formula & symmetry & theory & result \\
\hline
triclinic C$_{15}$H$_{16}$O$_4$S & P$\bar{1}$, No. 2 & r²SCAN+rVV10 & average Bader volume of C 10.2 Å³; average Bader volume of H 6.6 Å³; average Bader volume of O 16.3 Å³; average Bader volume of S 5.7 Å³ \\
cubic Sr$_2$Pt$_3$O$_9$ & I23, No. 197 & DFT (r2SCAN) & average Bader volume of Sr 17.9 Å³; average Bader volume of Pt 11.7 Å³; average Bader volume of O 13.2 Å³ \\